At the HSE level, Ge8Se7S in P-1 shows a theoretical single-layer band gap of 2.01 eV. At the HSE level, Sb2O2(SO4) in P21212 shows a theoretical single-layer band gap of 5.46 eV. According to HSE, AuSe in C2/m has a theoretical single-layer band gap of 1.83 eV. According to r2SCAN+rVV10, Gd2C2BrCl in Cm has a theoretical single-layer band gap of 0.00 eV.